Computed values

compound, symmetry, system, theory, result
BaPt(PO4)2, "C2/m, monoclinic", -, r2SCAN+SOC, hole-band spin splitting 0.00 meV; valence-band spin-splitting strength αv 0.00 eV Å; magnitude of the conduction-band spin splitting 0.00 meV; k-linear conduction-band spin-splitting coefficient 0.00 eV Å
TaCu3Po4, P-43m, (211) surface, DFT (r2SCAN), surface energy σ 0.42 J/m2